Computed values

## Co2ZnSi (space group #123)
SevenNet-l3i5 (machine-learned potential) results
stiffness matrix element C44: 74.55 GPa
ν_VRH: 0.337
v_L (polycrystal): 6.074 km s⁻¹
transverse sound velocity v_t of the polycrystalline aggregate: 3.015 km s⁻¹
Debye temperature (elastic): 446.8 K

## In2AlP3 (space group #119), temp. 300 K
r²SCAN results
lattice thermal conductivity κ_L: 34 W m-1 K-1
lattice thermal conductivity without isotope scattering: 34 W m-1 K-1
κ_L at 100 nm grain size: 9.8 W m-1 K-1
lattice thermal diffusivity: 22 mm²/s
C_V per unit volume: 1.53 MJ/(m³ K)
heat-capacity-weighted mean anharmonic linewidth relative to frequency (%): 0.48

## UTeS (space group Pnma)
r²SCAN results
mass per unit volume: 8.81 g/cm^3

## La2FeCrO6 (space group #14)
HSE06 results
calculated E_g (direct): 3.19 eV